monoclinic Ag2CdSnS4 [#7] / HSE06 / electronic dielectric constant: 5.89 / index of refraction (n): 2.43 / birefringence: 0.044 / below-bandgap Fresnel reflectance: 0.173 / electronic dipole polarizability: 28.7 Å³ per formula unit
Ba2ZnBi2 [Ibam], K on Ba's site, in the growth that favours it most / r2SCAN+rVV10 with HSE06 band edges / formation energy with the Fermi level at midgap: 0.02 eV
TaRhIr [P63/mmc] / r2SCAN / Ta-5d N(EF) per eV per Ta atom: 0.44 / Rh-4d N(EF) per eV per Rh atom: 0.53 / Ir-5d N(EF) per eV per Ir atom: 0.75
orthorhombic Sr3Pd2Bi3 [#63] / r2SCAN+rVV10 / incompressibility: 53 GPa
orthorhombic Mg2GaAsN4 [#31] / HSE06 / calculated band gap: 3.59 eV
hexagonal YRu6P4 [#187] / r2SCAN / incompressibility: 248 GPa
orthorhombic AgRhGeS4 [#74] / r2SCAN with spin–orbit coupling (remark: The undoped crystal's own electrons and holes change the coefficient by 10 μV/K or more up to 10¹⁹ per cm³ at 900 K, and the second set's often at heavier doping and lower temperature too. Those values hang on the gap, and on giving electrons and holes the same relaxation time. r2SCAN usually makes a gap too narrow. HSE06 gives these bands a gap of 1.52 eV) / number density of carriers of each sign without doping at 600 K: 7.8e+15 cm^-3 / number density of carriers of each sign without doping at 900 K: 5e+17 cm^-3
monoclinic Yb2AmTaO6 [#14] / r2SCAN / Yb-site μ_spin magnitude (incl. SOC): 0.21 μB / Am-site μ_spin magnitude (incl. SOC): 5.53 μB / total spin moment (SOC included): 6.02 μB per formula unit